Compound & Symmetry & Method & Computed SOC-corrected band gap [eV] \\
\hline
LaAuTe & P4/nmm, No. 129 & HSE06 & 0.00 \\
TaNiTe$_{2}$ & Pmna, No. 53 & HSE06 & 0.00 \\
CaRhSn & P4/nmm & r²SCAN & 0.00 \\
Au$_{5}$As & P4/mmm, No. 123 & HSE06 & 0.00 \\